{"formula": "zinc blende boron phosphide", "xc": "DFT (PBEsol)", "conventional cell volume (8 atoms) [Å³]": 92.41}
{"formula": "AlMgGd₂CaSi₃O₁₁N", "sg": "F222", "xc": "r2SCAN meta-GGA", "conventional cell volume [Å³]": 3507, "number of atoms in the cell": 320, "volume per atom [Å³]": 10.96}
{"formula": "SbSe₇I", "sg": "P-1", "xc": "r2SCAN+D4", "conventional cell volume (Z = 2) [Å³]": 563.0, "volume per atom [Å³]": 31.28}
{"formula": "AlFe₄VSi₂", "sg": "P4/mmm", "xc": "r2SCAN meta-GGA", "conventional cell volume [Å³]": 85.36, "number of formula units Z": 1}